Computed values

According to MACE-MPA-0 (machine-learned potential), scheelite LuNbO4 has a unit cell volume of 293.2 Å³, a number of atoms in the cell of 24 and a volume per atom of 12.21 Å³. According to PBEsol+SOC, cubic TaGe (F-43m, #216) has a unit cell volume (8 atoms) of 194.8 Å³ and a volume per atom of 24.35 Å³. At the r2SCAN level, monoclinic Ba2ThSb4 (C2/m, #12) shows a unit cell volume (Z = 2) of 548.7 Å³. According to HSE06, trigonal Ba2CaO3 (P-3m1, #164) has a unit cell volume (Z = 1) of 111.4 Å³. At the TPSS level, cubic PdSn (Pm-3m, #221) shows a unit cell volume (2 atoms) of 36.92 Å³. At the rSCAN level, trigonal CaInSnH (P3m1, #156) shows a unit cell volume (4 atoms) of 91.80 Å³. According to SevenNet-l3i5 (machine-learned potential), orthorhombic B2AlP3 (Imm2, #44) has a unit cell volume of 165.7 Å³, a number of atoms in the cell of 12 and a volume per atom of 13.81 Å³. At the r²SCAN+rVV10 level, orthorhombic Ag2PbSe3 (Cmc2_1, #36) shows a unit cell volume of 681.4 Å³, a number of atoms in the cell of 24 and a volume per atom of 28.39 Å³. According to r2SCAN, orthorhombic CoPd5Se4 (I222, #23) has a unit cell volume of 336.8 Å³ and a number of atoms in the cell of 20. At the PBE level, BaSc2HfO6 (P4/mmm) shows a unit cell volume (Z = 1) of 131.1 Å³. At the LDA level, hexagonal AgSn4 (P-6m2, #187) shows a unit cell volume of 238.3 Å³ and a number of formula units Z of 2. According to r²SCAN+rVV10, monoclinic KMo2TcTe3 (Pm, #6) has a unit cell volume (Z = 2) of 363.6 Å³.